Computed values

Q: What does r2SCAN with HSE06 band edges give for a Zr2Si contact to ZnO(0001) (remark: this method failed its lab check)?
A: The electron barrier is -0.39 eV and the hole barrier is 2.89 eV.

Task: estimate the r2SCAN with HSE06 band edges result for a NiSi contact to AlGaSb2(110) (remark: this method failed a lab check: a barrier's change between two contacts on one III–V crystal; this method failed a lab check: a barrier's change between two nitrides or other such compounds on Si or Ge).
Answer: electron barrier 0.40 eV and hole barrier 0.45 eV